r²SCAN+rVV10 gives rhombohedral KPrO2 (space group R-3m) an enthalpy of formation of -2.86 eV per atom.